Task: estimate the DFT-PBEsol result for Cl₆Rb₂S (Fm3̄m).
Answer: unit cell volume (Z = 4) 950.8 Å³